{"compound": "LaCuZn2", "space_group": "Cmcm", "method": "DFT (r2SCAN)", "La 5d partial density of states at the Fermi level per eV per La atom": 0.85, "La 4f partial density of states at the Fermi level per eV per La atom": 0.086, "Cu 3d partial density of states at the Fermi level per eV per Cu atom": 0.052, "Zn 3d partial density of states at the Fermi level per eV per Zn atom": 0.009}
{"compound": "C28H22Cl4O4", "space_group": "P-1", "method": "r2SCAN+rVV10", "m_e* [m0]": 1.60}
{"compound": "KNa2Sc3Se6", "space_group": "Cm", "method": "DFT (r2SCAN)", "lowest optical phonon frequency at Γ (imaginary shown as negative) [cm-1]": 99.59, "mean clamped-ion dielectric constant": 6.067, "orientationally averaged refractive index in the long-wavelength limit": 2.463}
{"compound": "AgCuAl2Te4", "space_group": "I-4", "system": "under biaxial strain of +3% in the (100) plane", "method": "DFT (r2SCAN)", "static k value": 10.2}
{"compound": "SrAgTeF", "space_group": "P4/nmm", "method": "DFT (r2SCAN)", "frequency of the strongest IR mode [cm-1]": 261, "highest infrared intensity among the vibrational modes [km/mol]": 360, "sum of IR intensities [km/mol]": 966, "highest LO frequency of the IR-active modes [cm-1]": 340}
{"compound": "Ba3MgUS6", "space_group": "R-3c", "system": "at 600 K", "method": "r2SCAN+rVV10", "median mean free path of heat-carrying phonons [nm]": 19, "median speed of heat-carrying phonons [km s⁻¹]": 2.4, "median lifetime of the phonons responsible for heat conduction [ps]": 7.4}
{"compound": "InAlPSb", "space_group": "P21/m", "method": "DFT (r2SCAN)", "lowest optical phonon frequency at Γ (imaginary shown as negative) [cm-1]": 30.90}
{"compound": "GaCrO3", "space_group": "C2/c", "system": "neutral Ga vacancy, Ga-rich", "method": "DFT (r2SCAN)", "energy of formation [eV]": 5.99}
{"compound": "Ti3Ta3Sn2", "space_group": "R32", "method": "DFT (r2SCAN)", "electronic DOS at the Fermi energy [per eV per atom]": 1.24}
{"compound": "NaAsTe2", "space_group": "C2", "method": "hybrid DFT (HSE06)", "calculated E_gap [eV]": 0.98}
{"compound": "Al3NTe3", "space_group": "Cm", "method": "r2SCAN+rVV10", "magnetization M [Bohr magnetons per atom]": 0.00}
{"compound": "La3YAl4", "space_group": "P4/mmm", "method": "DFT (r2SCAN)", "La 5d partial density of states at the Fermi level per eV per La atom": 0.33, "La 4f partial density of states at the Fermi level per eV per La atom": 0.061, "Y 4d partial density of states at the Fermi level per eV per Y atom": 0.29, "Al 3p partial density of states at the Fermi level per eV per Al atom": 0.14}
{"compound": "CaSnIrO6", "space_group": "P-31c", "system": "at a temperature of 300 K", "method": "DFT (r2SCAN)", "grain-interior phonon thermal conductivity parallel to a at 100 nm grain size [W/m-K]": 6.1, "lattice thermal conductivity along the b axis within a single 100 nm grain [W/m-K]": 6.1, "single-grain lattice thermal conductivity κ_l (c axis, 100 nm grain) [W/m-K]": 2.5}
{"compound": "LaYRh2B2N2", "space_group": "P4mm", "method": "DFT (r2SCAN)", "principal component of the electric field gradient at the lanthanum site [×10²¹ V/m²]": -11.5, "asymmetry parameter of the electric field gradient at La": 0.00, "magnitude of the La quadrupole coupling constant [MHz]": 57.2, "highest nuclear quadrupole resonance frequency of lanthanum [MHz]": 12.3, "principal component of the electric field gradient at the yttrium site [×10²¹ V/m²]": -10.4, "asymmetry parameter of the electric field gradient at Y": 0.00}
{"compound": "thallium bismuth sulfide (TlBiS2)", "space_group": "R-3m", "method": "r2SCAN+rVV10", "hull distance [meV/atom]": 0.0, "cohesive energy of the solid [eV/atom]": 3.26, "ρ_calc [g/cm³]": 7.41, "formation energy with SOC [eV/atom]": -0.383}
{"compound": "cubic perovskite BaNbO3", "space_group": "Pm-3m", "system": "double counting: following, bands: pbesol, kelvin: 600", "method": "PBEsol+DMFT at 600 K with no U on the anions", "relative DMFT spectral weight of the magnetic ions at the poorer gap edge (taken as 0 for no gap or a gap set by a wide band) [%]": 0.00}